Simulation summary

r2SCAN meta-GGA predicts that AsLi$_{2}$Na in P6$_{3}$/mmc, No. 194 has a cell volume of 134.2 Å³, a number of formula units Z of 2 and a volume per atom of 16.78 Å³.

PET-OMat-S (machine-learned potential) gives Al$_{5}$Ga$_{3}$P$_{2}$Sb$_{6}$ in Pm, No. 6 a unit cell volume of 444.3 Å³ and a number of formula units Z of 1.

PBE0 predicts that CsCu$_{2}$I$_{3}$ in Cmcm, No. 63 has a unit cell volume of 909.6 Å³ and a number of atoms in the cell of 24.

r2SCAN meta-GGA predicts that AlZn$_{5}$ in C2/m, No. 12 has a unit cell volume of 176.0 Å³ and a number of atoms in the cell of 12.

r2SCAN+rVV10 predicts that CaF$_{12}$Ta$_{2}$ in R-3, No. 148 has a cell volume (hexagonal axes) of 636.8 Å³, a number of atoms in the cell of 45 and a volume per atom of 14.15 Å³.

DFT (PBEsol) gives AgCuO$_{4}$S in I-4, No. 82 a unit cell volume of 182.6 Å³ and a number of atoms in the cell of 14.

r2SCAN+rVV10 predicts that Ag$_{16}$Cd$_{7}$Se$_{24}$Si$_{8}$TcTe$_{8}$ in Cm, No. 8 has a cell volume V of 3370 Å³, a number of atoms in the cell of 128 and a volume per atom of 26.33 Å³.

r2SCAN meta-GGA gives ClO$_{4}$Sb$_{2}$Y in P4/mmm, No. 123 a unit cell volume (8 atoms) of 125.1 Å³.

r2SCAN meta-GGA predicts that ScAg2In in P63/mmc has a unit-cell volume of 161.8 Å³ and a number of formula units Z of 2.

r2SCAN meta-GGA gives AuPtSr$_{5}$ in P2$_{1}$/m, No. 11 a unit-cell volume of 546.6 Å³ and a number of formula units Z of 2.

r2SCAN meta-GGA predicts that Cd$_{7}$Nd$_{2}$ in P-3m1, No. 164 has a cell volume V of 214.6 Å³ and a number of formula units Z of 1.

r2SCAN+D4 predicts that HfS$_{2}$ in P6$_{3}$/mmc, No. 194 has a cell volume V of 136.1 Å³, a number of atoms in the cell of 6 and a volume per atom of 22.69 Å³.